Simulation summary

Compound	Space group	Theory	Result
B2 ScAl	No. 221	r²SCAN, harmonic, at constant volume	constant-volume heat capacity at 298 K (r2SCAN, harmonic approximation) 45.0 J/(mol K)
Li7In2	No. 164	r2SCAN	energy above the convex hull 8 meV/atom; atomisation energy per atom 2.02 eV atom⁻¹; density of states at the Fermi level 0.45 per eV per atom; Sommerfeld constant without mass enhancement 9.45 mJ/(mol K²); ρ_calc 2.79 g/cm3
CuGaSn	F-43m	PET-OMAD-S (machine-learned potential)	lowest zone-center optical phonon frequency (negative if imaginary) 130.7 cm^-1; average linear thermal expansion coefficient at 300 K 22.14 ×10⁻⁶ K⁻¹; mean Gruneisen parameter ⟨γ⟩ (300 K) 2.259; heat capacity C_p at 300 K 75.72 J/(mol K); entropy at 298.15 K 123.48 J/(mol K)
ZrCoAl5	P4/mmm	r2SCAN	energy above the convex hull 0.0 meV/atom; atomisation energy per atom 4.55 eV atom⁻¹; density of states at the Fermi level 0.29 per eV per atom; Sommerfeld constant without mass enhancement 4.69 mJ/(mol K²); ρ_calc 4.24 g/cm3
RbIO3	R3m	r2SCAN	vibrational entropy S_vib at T = 50 K 28.0 J/(mol K); vibrational entropy S_vib at T = 100 K 67.5 J/(mol K); vibrational entropy S_vib at T = 200 K 123.0 J/(mol K); vibrational entropy S_vib at T = 298 K 162.0 J/(mol K); vibrational entropy S_vib at T = 600 K 239.5 J/(mol K); vibrational entropy S_vib at T = 1000 K 300.5 J/(mol K)
Ni4Sn	No. 166	PBEsol+DMFT	electronic specific heat coefficient 80.50 mJ/(mol K²)
MgRhB	P6222	r2SCAN	energy above the convex hull 0.0 meV/atom; atomisation energy per atom 4.95 eV atom⁻¹; density of states at the Fermi level 0.21 per eV per atom; Sommerfeld constant without mass enhancement 1.50 mJ/(mol K²); ρ_calc 6.16 g/cm3
YScAgAl	No. 216	r2SCAN	energy above the convex hull 39 meV/atom; atomisation energy per atom 4.01 eV atom⁻¹; density of states at the Fermi level 0.59 per eV per atom; Sommerfeld constant without mass enhancement 5.52 mJ/(mol K²); ρ_calc 5.06 g/cm3
OsPt4Ni3	No. 139	PBEsol+DMFT	electronic specific heat coefficient 41.368 mJ/(mol K²)
V2O	No. 164	PBEsol+DMFT	electronic specific heat coefficient 6.858 mJ/(mol K²)
Sc6CSe5	No. 12	r2SCAN	energy above the convex hull 0.0 meV/atom; atomisation energy per atom 5.41 eV atom⁻¹; density of states at the Fermi level 0.56 per eV per atom; Sommerfeld constant without mass enhancement 15.7 mJ/(mol K²); ρ_calc 4.87 g/cm3
Ta2NbRe4	No. 12	PBEsol+DMFT	electronic specific heat coefficient 10.857 mJ/(mol K²)
BaSr2Te3	P-3m1	PBEsol	lowest zone-center optical phonon frequency (negative if imaginary) 60.36 cm^-1; average linear thermal expansion coefficient at 300 K 14.55 ×10⁻⁶ K⁻¹; linear thermal expansion coefficient perpendicular to the c axis at 300 K 14.71 ×10⁻⁶ K⁻¹; linear thermal expansivity along c at 300 K 14.23 ×10⁻⁶ K⁻¹; mean Gruneisen parameter ⟨γ⟩ (300 K) 1.399; heat capacity C_p at 300 K 149.82 J/(mol K)
B2 VRu	Pm-3m	r2SCAN	specific heat (300 K) 0.322 kJ/(kg K); electronic contribution to the heat capacity 1.4 J/(mol K)
HfTi2C	No. 166	r2SCAN	energy above the convex hull 89 meV/atom; atomisation energy per atom 6.32 eV atom⁻¹; density of states at the Fermi level 0.69 per eV per atom; Sommerfeld constant without mass enhancement 6.52 mJ/(mol K²); ρ_calc 7.73 g/cm3; formation energy E_f calculated with spin–orbit coupling (SOC) -0.492 eV atom⁻¹
Gd2Rh3Al	R-3m	PBEsol+DMFT	electronic specific heat coefficient 5.886 mJ/(mol K²)